Cs5AgPoO2 [P4/mmm, No. 123]; r2SCAN+rVV10; computed direct gap Eg^dir 1.18 eV; computed band gap including spin-orbit coupling 1.13 eV
Cs2HgTe2 [I4/mmm, No. 139]; r2SCAN+rVV10; energy above hull (E_hull) 80 meV atom⁻¹; cohesive energy Ec 2.34 eV per atom; calculated density 4.38 g/cm^3; heat of formation with spin-orbit effects included -0.882 eV per atom
SrMg2(PO4)2 [P-3, No. 147]; r2SCAN meta-GGA; energy above hull (E_hull) 24 meV atom⁻¹; cohesive energy Ec 5.60 eV per atom; calculated density 2.91 g/cm^3
RaNpS3 [Pnma, No. 62]; r2SCAN+rVV10; average Bader charge of Ra 1.57 e; average Bader charge of Np 2.03 e; average Bader charge of S -1.20 e
Pr2S2Te [I4/mmm, No. 139]; HSE06 hybrid DFT; computed electronic band gap 1.53 eV
Y3Rh3Si2 [Pnma, No. 62]; r2SCAN meta-GGA; EFG Vzz (Si) 1.65 ×10²¹ V/m²; asymmetry parameter of the electric field gradient at Si 0.93
BaZnOSe [Cmcm, No. 63], conduction-band electrons; HSE06 + spin-orbit coupling; Seebeck coefficient S at T = 600 K and doping concentration 1e+18 cm⁻³ -495 μV/K; Seebeck coefficient S at T = 600 K and doping concentration 1e+19 cm⁻³ -302 μV/K; Seebeck coefficient S at T = 600 K and doping concentration 1e+20 cm⁻³ -134 μV/K
P4/nmm BiOI(001) on I41/amd HfSiO4(110); r2SCAN+rVV10; work of separation 0.20 J/m^2; shortest interatomic distance across the interface 3.25 Å; interfacial dipole 0.01 eV